With r2SCAN, we obtain for the (112) surface of Th2Ge (thorium germanide) (I4/mcm, No. 140) an electron work function of 3.13 eV.
Calculations on Br2NbSe2 (P-1, No. 2) with r2SCAN + spin-orbit coupling (remark: The undoped crystal's own electrons and holes change the coefficient by 10 μV/K or more up to 10¹⁸ per cm³ at 900 K, and the second set's often at heavier doping and lower temperature too. Those values hang on the gap, and on giving electrons and holes the same relaxation time. r2SCAN usually makes a gap too narrow. HSE06 gives these bands a gap of 1.84 eV) yield an intrinsic conductivity normalised by the relaxation time τ at 600 K of 0.00013 ×10¹⁸ per Ω m s and an intrinsic conductivity normalised by the relaxation time τ at 900 K of 0.0087 ×10¹⁸ per Ω m s.
With r2SCAN, we obtain for La3NOS2 (C2/m, No. 12) a C46 of 9.9 GPa.
Calculations on the Cr-Ir compound Cr5Ir (P4/mmm, No. 123) (under an applied pressure of 8 GPa) with PBEsol yield a unit-cell edge length a of 2.791 angstrom, a lattice parameter c of 8.755 angstrom, a ρ_calc of 11.01 g/cc, a ⟨d_NN⟩ of 2.417 angstrom, a distance from chromium to the closest atom in its first coordination shell of 2.376 angstrom and a longest Cr bond length in the first coordination shell of 2.791 angstrom.
Calculations on Co on Hf's site in amorphous HfAl2O5 (mean over sites) with HSE06 (remark: this method missed its lab check; a learned potential made the glass) yield a vertical trap level above the valence band edge for q = -3 → -2 of 3.99 eV and an E_C − E_t, vertical transition -3 → -2 of 1.74 eV.
With r2SCAN, we obtain for the Ni-Ga-Al compound Ni4GaAl3 (R3, No. 146) an unscreened Drude plasma frequency ħω_p of 2.91 eV, a lowest plasmon energy ħω_pl of 18.43 eV, a solar absorptance of an opaque sample of 45 %, a visible transmittance T_vis at a film thickness of 10 nm of 22 %, a hyperbolic spectral bandwidth Δ(ħω) of 0.00 eV and a ⟨ε_2^inter⟩ (800–2500 nm) of 39.
Calculations on the (110) surface of AgMn4O8 (silver manganese oxide) (I4/m, No. 87) (top layer a half layer of Ag, then O) with r2SCAN yield an outward displacement of the outermost Ag atoms relative to the slab centre of -0.40 angstrom.
With r2SCAN+rVV10, we obtain for STeZr (P3m1, No. 156) a bulk modulus divided by modulus of rigidity of 1.51, a longitudinal sound velocity of 3.38 km s⁻¹, a transverse speed of sound of 2.01 km s⁻¹, an average sound velocity of 2.22 km s⁻¹, a Debye characteristic temperature of 221 K and an amorphous limit of the lattice thermal conductivity of 0.46 W/mK.
Calculations on the Ca-Pd-Al compound CaPd2Al9 (I41/amd, No. 141) with r2SCAN yield a computed energy gap of 0.00 eV.
With r2SCAN+rVV10, we obtain for NbSe3 (niobium selenide) (Cmcm, No. 63) a real dielectric function ε_1(633 nm) of 4.6 and an optical dielectric constant (imaginary part, 633 nm) of 5.3.
With r2SCAN, we obtain for Sr2PdCu4Si3 (strontium palladium copper silicide) (P-4m2, No. 115) a hyperbolic spectral bandwidth Δ(ħω) of 0.00 eV and a ⟨ε_2^inter⟩ (800–2500 nm) of 28.
Calculations on a Nd2(C2O4)3·6H2O(1-10) slab (P-1, No. 2) (top layer H, then a half layer of O2H2, H, H, a half layer of O, H, a half layer of O, NdOH (out of NdO2H2), O and CO2) with r2SCAN+rVV10 yield a surface energy σ of 0.41 J m⁻².
With r2SCAN, we obtain for NiAs-type NiPo a bulk modulus of 96 GPa.
With r2SCAN, we obtain for Ca2Pt3Al5 (Cmc21) a ρ × λ (worst axis) of 40.8 ×10⁻¹⁶ Ω m².
With r2SCAN, we obtain for S on N's site next to interstitial F in wurtzite GaN (P63mc) (remark: the host may rearrange around S_N–F_i(+2)) a (2+/0) level relative to the valence band maximum of -0.15 eV.
Calculations on Cs2BaNpF8 (cesium barium neptunium fluoride) (I-4m2, No. 119) with r2SCAN yield an energy separation to the next valence band of the same spin of 0.00 eV and an energy separation between the spin-up and spin-down valence-band maxima of 2.48 eV.